Calculated properties

Fe(SeO3)F (001) surface (P21/c), O-terminated, with Se beneath by r2SCAN+U -> isotropic surface stress f (tensile positive) -0.3 N/m
La6AsTe3S2 (010) surface (C2/m), La2TeS-terminated, with La2AsTe beneath by r2SCAN+rVV10 -> isotropic surface stress f (tensile positive) 1.0 N/m
Mg3Pd4Ga (001) surface (I4/mmm), terminated by a half layer of Mg, with 2 Pd beneath by r²SCAN -> isotropic surface stress f (tensile positive) 1.8 N/m
VWMo2 (110) surface (Fm-3m), VWMo2-terminated, with VWMo2 beneath by r²SCAN -> isotropic surface stress f (tensile positive) 3.7 N/m
Sb3Se4 (R-3m), (10-11) surface, ending in Sb over Se, Se, Sb and Se by r2SCAN+rVV10 -> isotropic surface stress f (tensile positive) 1.0 N/m
PbNiF6 (0001) surface (R-3), terminated by a half layer of Ni, with 3 F beneath by r2SCAN+U -> isotropic surface stress f (tensile positive) 0.6 N/m
W6Fe7 (10-11) surface (R-3m), terminated by a half layer of Fe, with 2 Fe beneath by r²SCAN -> isotropic surface stress f (tensile positive) 2.1 N/m
Cs3AlO3 (100) surface (P21/c), Cs-terminated, with O beneath by r²SCAN -> isotropic surface stress f (tensile positive) 0.2 N/m